Computed values

Crystal	Symmetry	System	Functional	Remark	Result
SnCdAgCuSTe3	P1	-	HSE12s	-	hole mass (harmonic mean over directions) 0.244 m_e
YbLiP4O12	C2/c	temperature: 600 K	DFT (r2SCAN)	-	lattice thermal conductivity 1.4 W/(m K); isotopically pure lattice thermal conductivity 1.5 W/(m K); lattice thermal conductivity in 100 nm grains 1.3 W/(m K); lattice thermal diffusivity 0.50 mm²/s; isochoric heat capacity 2.89 MJ/(m³ K); heat capacity weighted anharmonic linewidth percent of frequency 4.2
Ni2Cu2RhTi	Imm2	1/1 superlattice	DFT-PBEsol	-	bulk modulus 209 GPa
Al4BaO7	Pmn21	point defect Si_Al, Wyckoff position 4b at (0.12, 0.68, 0.48), most favourable chemical potential limit for the defect	r²SCAN with HSE06 band edges	-	formation energy with Fermi level at valence band top (charge +1) -4.22 eV; formation energy with Fermi level at valence band top (charge -1) 7.18 eV
Sn4InMg	P21/c	-	DFT (r2SCAN)	-	field gradient Vzz (Mg) -0.84 ×10²¹ V/m²; field gradient's asymmetry (Mg) 0.15; quadrupole coupling size (Mg) 4.06 MHz; highest NQR line (Mg) 1.21 MHz; field gradient Vzz (In) -6.53 ×10²¹ V/m²; field gradient's asymmetry (In) 0.24
Cu3DyPb2Sr2O8	P4/mmm	-	DFT (r2SCAN)	has imaginary modes	most imaginary phonon frequency -158 cm-1; highest phonon frequency 677 cm-1; highest longitudinal phonon frequency at gamma 670 cm-1
AlCl3	R-3	-	DFT (LDA)	-	lowest optical phonon at the zone centre (negative if imaginary) 121.0 cm⁻¹
LiNbO3-type TiZnO3	-	uniaxial strain ∥ [0001]: -4.5%	r²SCAN+D3(BJ)-ATM	-	volume 10 Å³ per atom
BeHgSe2	P-4m2	-	DFT (r2SCAN)	without LO-TO splitting	highest zone-center phonon frequency 481 cm⁻¹
ε-VO5P	Cc	-	DFT (r2SCAN)	-	refractive indices for light polarised (at θ = 28° from z and φ = 0° from x) 1.974; refractive indices for light polarised (along b) 2.069; refractive indices for light polarised (at θ = 62° from z and φ = 180° from x) 2.137
Zn3Ir2RhY3	P-62m	-	DFT (r2SCAN)	-	wavelength (dip in reflectance) 390 nm; reflectance (dip in reflectance) 54 %
CdTl3K3F8	R-3m	-	r²SCAN shifted to the HSE06 gap	-	refractive index at long wavelengths 1.67; electronic permittivity 2.77; refractive index at 589 nm 1.70; birefringence at long wavelengths 0.017; birefringence at 589 nm 0.026; Abbe number 26